Simulation summary

Q: What does r²SCAN+rVV10 give for Sn5AsTe4 (I4/mmm)?
A: The CIE 1976 lightness is 89, the color coordinate a* is 2, the CIELAB b* is 4 and the chroma in the CIE L*a*b* colour space is 4.

Task: estimate the r2SCAN meta-GGA result for ScGaAl6 (Cmmm, orthorhombic).
Answer: CIE 1976 lightness 90, color coordinate a* -1, CIELAB b* -1 and chroma in the CIE L*a*b* colour space 1

Q: What does r2SCAN meta-GGA give for CaPtSi3 (I4mm, tetragonal)?
A: The CIE 1976 lightness is 74, the color coordinate a* is 7, the CIELAB b* is -2 and the chroma in the CIE L*a*b* colour space is 8.

Q: What does r²SCAN+rVV10 give for NaAuTe (P63/mmc, hexagonal)?
A: The CIE 1976 lightness is 60, the color coordinate a* is 1, the CIELAB b* is -5 and the chroma in the CIE L*a*b* colour space is 5.

Q: What does r2SCAN meta-GGA give for Ti2NbC3 (Pnma, orthorhombic)?
A: The CIE 1976 lightness is 70, the color coordinate a* is -2, the CIELAB b* is -5 and the chroma in the CIE L*a*b* colour space is 5.

Q: What does r2SCAN meta-GGA give for Zr9Mo4Co (P63/mmc, hexagonal)?
A: The CIE 1976 lightness is 82, the color coordinate a* is 0.00, the CIELAB b* is 2 and the chroma in the CIE L*a*b* colour space is 2.

Task: estimate the r2SCAN meta-GGA result for Y2Ir5InGa2 (P4/mbm, tetragonal).
Answer: CIE 1976 lightness 79, color coordinate a* -2, CIELAB b* 7 and chroma in the CIE L*a*b* colour space 8

Task: estimate the r2SCAN meta-GGA result for YAu6In (Pmm2, orthorhombic).
Answer: CIE 1976 lightness 85, color coordinate a* 0.00, CIELAB b* 9 and chroma in the CIE L*a*b* colour space 9